WNa4O5 in #2; r2SCAN; elastic tensor component C45 9.4 GPa; elastic tensor component C46 -0.7 GPa; elastic tensor component C56 -1.6 GPa